Calculated properties

At the r2SCAN meta-GGA level, Ni7AlAs2 (space group I4/mmm) shows a unit cell volume (20 atoms) of 245.6 Å³. At the r2SCAN meta-GGA level, Li2In3Sn3 (space group Imm2) shows a unit cell volume of 443.4 Å³ and a number of formula units Z of 2. According to DFT-LDA, Te (space group Pm-3m) has a unit cell volume (1 atom) of 30.44 Å³. At the r2SCAN+U level, V2O3F (space group Pc) shows a unit cell volume (Z = 2) of 115.4 Å³ and a volume per atom of 9.620 Å³. According to r2SCAN meta-GGA, CsIF6 (space group R-3) has a unit cell volume (hexagonal axes, Z = 3) of 454.3 Å³. According to vdW-DF2, Sn2GeC (space group P-4m2) has a unit cell volume of 103.5 Å³ and a number of atoms in the cell of 4. According to PET-MAD-S 1.6 (machine-learned potential), CsAuC2 (space group P4_2/mmc) has a unit cell volume (8 atoms) of 238.0 Å³. At the DFT (PBEsol) level, CaPbP (space group P-6m2) shows a unit cell volume (Z = 1) of 78.81 Å³. At the PBE+rVV10L level, LaRu3Si2 (space group P6/mmm) shows a unit cell volume of 100.3 Å³ and a number of formula units Z of 1. According to rSCAN, zinc-blende AlP (space group F-43m) has a unit cell volume (Z = 4) of 163.9 Å³. According to r2SCAN+rVV10, YBi2Cu2O4Se2 (space group I4/mmm) has a unit cell volume of 364.3 Å³ and a number of atoms in the cell of 22. According to r2SCAN meta-GGA, Zn2SSe (space group R3m) has a unit cell volume (hexagonal axes) of 253.2 Å³ and a number of formula units Z of 3. According to r2SCAN meta-GGA, BaCa19 (space group P4/mmm) has a unit cell volume (20 atoms) of 883.0 Å³. According to r2SCAN meta-GGA, Fe5Co4Ge (space group C2/m) has a unit cell volume of 230.8 Å³ and a number of atoms in the cell of 20. According to TPSS, Bi2Sb4O8BrCl (space group I4/mmm) has a unit cell volume of 532.2 Å³, a number of formula units Z of 2 and a volume per atom of 16.63 Å³. At the SCAN+rVV10 level, NaBaAgTiS4 (space group I-4) shows a unit cell volume of 389.4 Å³ and a number of atoms in the cell of 16.